At the r2SCAN+rVV10 level, C9H16N2O6 [Cc] shows an average Bader charge of C of 0.57 e, an average Bader charge of H of 0.25 e, an average Bader charge of O of -1.26 e and an average Bader charge of N of -0.78 e.
According to r2SCAN meta-GGA, monoclinic Ge2Ta2O12S [Cc, monoclinic] has an average Bader charge of Ge of 2.58 e, an average Bader charge of Ta of 3.11 e, an average Bader charge of S of 4.15 e and an average Bader charge of O of -1.30 e.
According to r2SCAN meta-GGA, tetragonal Ru2TbSi2 [I4/mmm, tetragonal] has an average Bader charge of Tb of 1.70 e, an average Bader charge of Ru of -1.11 e and an average Bader charge of Si of 0.27 e.
According to r2SCAN meta-GGA, monoclinic TiZr4Hf2 [C2/m, monoclinic] has an average Bader charge of Hf of -0.24 e, an average Bader charge of Zr of 0.09 e and an average Bader charge of Ti of 0.12 e.
At the r2SCAN meta-GGA level, orthorhombic Ni5Ge2 [Cccm, orthorhombic] shows an average Bader charge of Ni of -0.06 e and an average Bader charge of Ge of 0.14 e.
According to r2SCAN meta-GGA, ScTa2Al4 [I4/mmm] has an average Bader charge of Sc of 1.51 e, an average Bader charge of Ta of -0.32 e and an average Bader charge of Al of -0.22 e.
According to r2SCAN meta-GGA, cubic Pd7Te [Fm-3m, cubic] has an average Bader charge of Pd of -0.07 e and an average Bader charge of Te of 0.46 e.
According to r2SCAN+U, HgFePuO6 [P-31c] has an average Bader charge of Hg of 1.26 e, an average Bader charge of Fe of 1.92 e, an average Bader charge of Pu of 2.74 e and an average Bader charge of O of -0.99 e.
At the r2SCAN+rVV10 level, rhombohedral Zn3SrSb3 [R-3, rhombohedral] shows an average Bader charge of Sr of 1.41 e, an average Bader charge of Zn of 0.31 e and an average Bader charge of Sb of -0.78 e.
According to r2SCAN+rVV10, C3H7N2O4PS [P21/c] has an average Bader charge of C of 0.42 e, an average Bader charge of H of 0.46 e, an average Bader charge of P of 3.87 e, an average Bader charge of O of -1.52 e, an average Bader charge of N of -1.34 e and an average Bader charge of S of 0.36 e.
According to r2SCAN meta-GGA, tetragonal Ru4MgSr10O20 [I4/m, tetragonal] has an average Bader charge of Sr of 1.60 e, an average Bader charge of Mg of 1.75 e, an average Bader charge of Ru of 1.96 e and an average Bader charge of O of -1.28 e.
At the r2SCAN meta-GGA level, Ba2Pd4PtSn3 [P-4m2] shows an average Bader charge of Ba of 1.29 e, an average Bader charge of Pd of -0.66 e, an average Bader charge of Pt of -0.74 e and an average Bader charge of Sn of 0.27 e.
According to r2SCAN meta-GGA, orthorhombic Ru2VNb3 [Cmmm, orthorhombic] has an average Bader charge of Nb of 0.76 e, an average Bader charge of V of 0.31 e and an average Bader charge of Ru of -1.30 e.
At the r2SCAN+rVV10 level, Cs3La2PuSe6 [C2/m] shows an average Bader charge of Cs of 0.77 e, an average Bader charge of La of 1.86 e, an average Bader charge of Pu of 1.76 e and an average Bader charge of Se of -1.30 e.
According to r2SCAN+rVV10, LaSeF [P63/mmc] has an average Bader charge of La of 2.06 e, an average Bader charge of Se of -1.25 e and an average Bader charge of F of -0.81 e.
According to r2SCAN meta-GGA, monoclinic Cr2Na2SbS6 [C2/m, monoclinic] has an average Bader charge of Na of 0.87 e, an average Bader charge of Cr of 1.42 e, an average Bader charge of Sb of 1.50 e and an average Bader charge of S of -1.01 e.
At the r2SCAN+rVV10 level, tetragonal Ga2BaPo4 [I422, tetragonal] shows an average Bader charge of Ba of 1.39 e, an average Bader charge of Ga of 0.52 e and an average Bader charge of Po of -0.61 e.
At the r2SCAN meta-GGA level, monoclinic Al4Mo3Ge2 [C2, monoclinic] shows an average Bader charge of Mo of -1.02 e, an average Bader charge of Al of 1.23 e and an average Bader charge of Ge of -0.94 e.
According to r2SCAN meta-GGA, orthorhombic CrMo2 [Cmcm, orthorhombic] has an average Bader charge of Mo of -0.12 e and an average Bader charge of Cr of 0.24 e.
At the r2SCAN meta-GGA level, CaIn15Sn4 [P4/mmm] shows an average Bader charge of Ca of 1.32 e, an average Bader charge of In of -0.04 e and an average Bader charge of Sn of -0.17 e.
According to r2SCAN+rVV10, tetragonal Ag2TlCs2Br7 [I4/mmm, tetragonal] has an average Bader charge of Cs of 0.85 e, an average Bader charge of Tl of 0.76 e, an average Bader charge of Ag of 0.64 e and an average Bader charge of Br of -0.53 e.
According to r2SCAN+U, orthorhombic ScCuCsF6 [Imma, orthorhombic] has an average Bader charge of Cs of 0.95 e, an average Bader charge of Cu of 1.48 e, an average Bader charge of Sc of 2.24 e and an average Bader charge of F of -0.78 e.
According to r2SCAN+rVV10, orthorhombic MnSbS2Cl [Pnma, orthorhombic] has an average Bader charge of Mn of 1.34 e, an average Bader charge of Sb of 1.32 e, an average Bader charge of S of -0.97 e and an average Bader charge of Cl of -0.73 e.
According to r2SCAN meta-GGA, Sr2PdGa10 [I4/mmm] has an average Bader charge of Sr of 1.37 e, an average Bader charge of Pd of -0.93 e and an average Bader charge of Ga of -0.18 e.